Computed values

triclinic LaGaTe₃ in P1̄ was studied in r2SCAN+rVV10, where its energy of formation equals -1.12 eV per atom. rhombohedral Cu₃Ag₃In₂ in R3̄m (SL with (m, n) = (2, 2)) was studied in MACE-MPA-0 (machine-learned potential), where its energy of formation equals 0.03 eV per atom. tetragonal ZnZr₄In₅ in P4/mmm was studied in HSE06, where its energy of formation equals -0.28 eV per atom. tetragonal CaB₃Te in I4/mmm was studied in r2SCAN+rVV10, where its energy of formation equals -0.65 eV per atom.